Simulation summary

compound, symmetry, case, theory, remark, result
W₄MoS₆Te₄, -, "bromine-for-sulfur substitution (Br_S) (site 2 of 6) in a sheet, 1/18 substitution", PBEsol, doubtful, total magnetic moment per cell 1 μ_B; largest atomic spin magnetic moment 0.191 μ_B
K2Na2W3MoO12, Amm2, -, r²SCAN+U, -, nearest-neighbour W–O distance 1.86 angstrom; nearest-neighbour Mo–O distance 1.96 angstrom; nearest-neighbour Na–O distance 2.67 angstrom; nearest-neighbour K–O distance 2.77 angstrom
Ga₄SnSb₂Se, I4̄2m, -, TASK, -, calculated energy gap 0.6 eV
Nb₈Co, Fmmm, under 4 GPa pressure, PET-OMat-S (machine-learned potential), -, mean atomic volume 17 A^3/atom
Ba2PdZn, R3m, -, r²SCAN+rVV10, -, nearest-neighbour Pd–Zn distance 2.61 angstrom; nearest-neighbour Ba–Pd distance 3.36 angstrom; nearest-neighbour Ba–Zn distance 3.36 angstrom
YIr₆Ge₃Si, P6̄m2, "(101̄0) slab, half a layer of Ir termination above Y and, on the other side, half a layer of Ir termination above 2 Ge", r2SCAN, -, averaged surface energy E_surf 2.20 J/m^2; mean direction-averaged surface stress (tensile positive) 2.6 N/m
KZrO3, C2/m, -, r2SCAN, -, lowest zone-centre optic mode frequency (negative when imaginary) 97.11 cm^-1; one-third of the trace of the high-frequency dielectric tensor 3.641; static refractive index n(0) averaged over directions 1.908
BaCu3S3, Pm-3n, -, HSE06, -, calculated energy gap 0.0 eV
Rb₂PtAuO₄, Amm2, -, r2SCAN, -, hull distance 59 meV per atom; E_coh per atom 3.69 eV atom⁻¹; crystallographic density Dx 5.97 g/cm³; heat of formation with spin-orbit effects included -0.960 eV atom⁻¹
SrGa₂Sb₂O₇, R32, (101̄1) slab, r2SCAN, -, E_surf 0.8 J/m^2
Al₀.₁₂₅Sc₁.₈₇₅O₃, Ia3̄, random mixed crystal, HSE06, "The cell didn't keep the structure that is given, since the atoms of one kind of site moved 0.12 Å together, so its values are those of a distorted form", calculated E_gap with SO coupling 5.71 eV
Mg₂CdZnTe₄, R3m, -, PBEsol+D3(BJ), -, mean atomic volume 31 A^3/atom
BaRhAl4, Pmma, -, r2SCAN, -, mean atomic volume 22 A^3/atom
HgMg₃SeTe₃, Amm2, -, r2SCAN, -, E_f -0.9 eV atom⁻¹
SrP, C2/m, -, PBEsol, -, calculated energy gap 0.0 eV
antifluorite Mg₂C, -, "(111) slab, 12.5 Å slab", r2SCAN, -, calculated energy gap 1.0 eV
HfPtIn, P6̄2m, -, r2SCAN, -, B0 161 GPa
InGaSbP, P4/nmm, on the lattice of InGaSbAs, PBEsol, without LO-TO splitting, highest phonon wavenumber at q = 0 (without LO–TO splitting) 222 cm^-1
Ca₃In₂Ge₄, C2/m, -, WC, -, E_f -0.5 eV atom⁻¹
Pd₅SnBi, P4/mmm, -, r2SCAN, -, bismuth 6s occupation number per atom 1.7; occupied Bi 6s band center relative to the Fermi level -11.51 eV; bismuth 6p occupation number per atom 3.1; occupied Bi 6p band center relative to the Fermi level -4.45 eV
HgZnSSe, R3m, -, Stillinger-Weber (force field), -, C44 25.63 GPa; Poisson's ratio νH in the Hill approximation 0.323; polycrystalline longitudinal sound velocity 4.076 km s⁻¹; shear sound speed (polycrystalline) 2.082 km s⁻¹; θD from the mean sound velocity 240.8 K
AgZnPS4, I-4, at 600 K, r2SCAN, -, Λ_median of heat-carrying phonons 27 nm; median group speed of heat-conducting phonon modes 2.0 km s⁻¹; median heat-carrier lifetime 12 ps
HfTiSnC, P-6m2, -, r2SCAN, -, occupied Sn 5p band center relative to the Fermi level -3.47 eV; carbon 2p occupation number per atom 3.3; occupied C 2p band center relative to the Fermi level -3.83 eV
AgRuO₄, P1̄, -, r²SCAN shifted to the HSE06 gap, -, calculated absorption threshold measured from the band-gap energy 0.03 eV; optical absorption edge at 10 μm⁻¹ (direct transitions only) 1.39 eV; coefficient of direct absorption for 589 nm light 52 per μm; photovoltaic efficiency limit of a 0.5 μm film from direct optical transitions 32.5 %
CsCrO₃(OH), P2₁/c, -, r2SCAN, -, mean atomic volume 17 A^3/atom
Ca₂HfZrO₆, P2₁/c, "oxygen vacancy (V_O), atomic position 4e: 0.35, 0.04, 0.25", HSE06, further charges may be stable, double donor level (+1/+2) above Ev 3.63 eV; double donor level (+1/+2) below Ec 2.22 eV; donor level (0/+1) above Ev 4.51 eV; donor ionization energy (0/+1) 1.34 eV
SrGa₂Al₂, P4/nmm, -, r2SCAN, -, lightness (L*) 80; CIELAB a* 1; CIE b* -5; chroma (C*ab) 5
Ni₃CrO₄(SO₄)₂, P1̄, -, r²SCAN+rVV10, -, maximum atomic magnetic moment μ_max 1.67 μ_B; saturation magnetization 0.00 T; magnetic energy difference ΔE = E_other − EFM (lowest-energy other order) -17 meV per magnetic atom
RuO₂(101) grown on SrZnF₄(101), -, -, r²SCAN+rVV10, -, d_min (film–substrate) 1.95 angstrom; potential step due to the interface dipole 0.32 eV
HfTeSe₄, P2/m, "2D sheet, 3-layer-thick film", r²SCAN+D3(BJ), -, energy of cleavage 0.3 J/m^2
BaSrLaBiO₆, P1̄, "(010) slab, O termination above O and Sr, from the bulk band edges", HSE06, -, surface ionisation energy 6.6 eV
Rh₅AuZn₆, Immm, -, r2SCAN, -, interband ε2 at 3 eV 10; interband ε2 at 5 eV 6.3